r²SCAN gives monoclinic AcBa2N2I in Pc, #7 a conventional cell volume (Z = 2) of 334.8 Å³.

MS-PBEl gives orthorhombic Y5SbAs4 in Immm, #71 a unit cell volume of 517.2 Å³, a number of formula units Z of 2 and a volume per atom of 25.86 Å³.

r²SCAN gives tetragonal CsCuC2 (cesium copper carbide) in P4_2/mmc, #131 a conventional cell volume (8 atoms) of 223.9 Å³.

PET-OMAD-S (machine-learned potential) gives monoclinic sodium in C2/m, #12 (remark: doubtful) a volume of the unit cell (6 atoms) of 218.6 Å³.